Simulation summary

Zr4Zn2N in Fd-3m, No. 227 by r²SCAN → atomic volume 17.2 Å3/atom
Ba2HfBiO6 in P-1, No. 2, (010)-plane biaxial strain: -0.8% by r²SCAN → electronic DOS in a window of about ±0.2 eV centered on the Fermi energy 0.238 states/eV per atom, strain-induced change in total energy 1.549 meV per atom, average in-plane stress (σxx + σyy)/2 (tensile > 0) -1.838 GPa
BaSrAuP in F-43m, No. 216 by r2SCAN+rVV10 → average phonon frequency of the Ba atoms 87 cm^-1, average phonon frequency of the Sr atoms 95 cm^-1, average phonon frequency of the Au atoms 50 cm^-1, average phonon frequency of the P atoms 170 cm^-1
La2Mg3Ag in Pmm2, No. 25 by r²SCAN → bulk resistivity times mean free path along the axis where the product is largest 33.6 ×10⁻¹⁶ Ω m²